Simulation summary

Within r²SCAN, Ni6GeSb [P4/mmm, No. 123] is found to have an elastic modulus c11 of 297 GPa, an elastic modulus c12 of 150 GPa, an elastic modulus c13 of 153 GPa, an elastic modulus c33 of 292 GPa, an elastic modulus c44 of 98.0 GPa and an elastic modulus c66 of 96.3 GPa.
fcc Al(100) deposited on rock-salt NaI(100) was studied in r²SCAN+rVV10 (remark: this method failed a lab check: work of separation), where its ideal work of separation equals 0.256 J m-2.
Hf4Fe5Al [P4/mmm] was studied in r²SCAN, where its absorption cross section per unit volume of a small sphere in water from 400 to 700 nm equals 11 μm²/μm³ and its absorption cross section per unit volume of a small sphere in water from 700 to 1350 nm equals 4.9 μm²/μm³.
H at an interstitial site in ordered Mg0.5Zn0.5O [R-3m, No. 166] was studied in r²SCAN with HSE06 band edges (remark: further charges may be stable), where its (+/−) charge transition level above the VBM equals 4.25 eV and its (+/−) charge transition level below the CBM equals 0.21 eV.
Within r²SCAN, Rb2HfMoN4 [I-4, No. 82] is found to have an electric field gradient (EFG) V_zz at hafnium nuclei of 7.56 ×10²¹ V/m², an electric field gradient asymmetry η at the hafnium nucleus of 0.00, a size of the Hf NMR quadrupolar coupling C_Q of 616 MHz, a maximum hafnium nuclear quadrupole resonance (NQR) frequency of 132 MHz, an electric field gradient (EFG) V_zz at molybdenum nuclei of 1.87 ×10²¹ V/m² and an electric field gradient asymmetry η at the molybdenum nucleus of 0.00.
Within r²SCAN, HoHS [P-6m2] (remark: 4f levels left out) is found to have an energy above the convex hull of 0.0 meV atom⁻¹ and a density of 7.42 g/cm3.
Within r²SCAN+rVV10, NH4I3 [Pnma, No. 62] is found to have a shortest N–H bond length of 1.03 Å, a shortest H–I bond length of 2.60 Å and a shortest I–I bond length of 2.83 Å.
Within HSE06, ordered PdIn0.5Ga0.5 [P4/mmm, No. 123] is found to have a min. optical phonon freq. at Γ (imag. as negative) of 72.91 cm^-1.